Simulation summary

- AlSnCu [Ima2]: DFT-HSE06 bulk modulus 82 GPa
- Po₂RaTl₂ [R-3m]: HSE06+D3 volume 39.4 Å³/atom
- Ca3Pd2Au4 [C2/m]: DFT-r2SCAN states at the Fermi level 0.39 per eV per atom
- NaO₄SiYb [Pnma], T = 300 K: DFT-r2SCAN lattice thermal conductivity within one 100 nm grain (a) 2.9 W/(m K), lattice thermal conductivity within one 100 nm grain (b) 4.3 W/(m K), lattice thermal conductivity within one 100 nm grain (c) 3.3 W/(m K)
- zirconium vanadium boride (ZrV₂B₆) [P6/mmm]: DFT-r2SCAN colour CIELAB (L*) 75, colour CIELAB (a*) 2, colour CIELAB (b*) 4, colour CIELAB (C*) 4
- CsGdO₈S₂ [R32]: DFT-r2SCAN effective density of valence states at 300 K 1.8e+21 per cm³, distance to the next valence band of its spin 0.00 eV, distance to the valence top of the other spin 0.00 eV
- strontium vanadium oxide (SrV₂O₆) [Pnma], T = 300 K: DFT-r2SCAN lattice thermal conductivity (a) 2.3 W/(m K), lattice thermal conductivity (b) 6.6 W/(m K), lattice thermal conductivity (c) 1.7 W/(m K)
- glassy Al₀.₆₁Ca₀.₁₇B₀.₁₄Si₀.₀₈O₁.₄₅₅: r2SCAN+rVV10 (remark: a learned potential made the glass) electronic dielectric constant 2.66, static dielectric constant 7.88
- Ra2GdSbO6 [Fm-3m]: r2SCAN shifted to the HSE06 gap onset of direct absorption at 10 per μm 6.12 eV, direct absorption at 589 nm 0.00 per μm, efficiency of an ideal solar cell 0.5 μm thick by direct absorption 0.0 %
- C3H10Mn2N2Se2 [Cmc21]: DFT-r2SCAN Curie Weiss temperature -573 K
- titanium palladium aluminum carbide (Ti₃PdAl₂C) [Fd-3m]: DFT-r2SCAN field gradient Vzz (Ti) -5.50 ×10²¹ V/m², field gradient's asymmetry (Ti) 0.25, quadrupole coupling size (Ti) 32.9 MHz, highest NQR line (Ti) 7.00 MHz, field gradient Vzz (Pd) 2.85 ×10²¹ V/m², field gradient's asymmetry (Pd) 0.00
- HfN₂OZr [I4mm], at a pressure of 9 GPa: DFT-r2SCAN lowest optical phonon at the zone centre (negative if imaginary) 129.6 cm⁻¹
- C₁₂H₁₁NO₃ [Pc]: r2SCAN+rVV10 formation energy -0.25 eV/atom
- As₂Ba₂O₉Te [P-1]: DFT-r2SCAN elastic constant (C24) 6.3 GPa, elastic constant (C25) 0.4 GPa, elastic constant (C26) 2.6 GPa, elastic constant (C34) -13.9 GPa, elastic constant (C35) 5.2 GPa, elastic constant (C36) -3.9 GPa
- strontium iron osmium oxide (SrFeOsO₆) [P312]: r2SCAN+U computed band gap with spin-orbit coupling 0.00 eV
- potassium strontium plutonium oxide (KSrPuO₄) [Cm]: r2SCAN shifted to the HSE06 gap refractive index at long wavelengths 1.92, electronic permittivity 3.68, refractive index at 589 nm 1.97, birefringence at long wavelengths 0.108, birefringence at 589 nm 0.108, Abbe number 20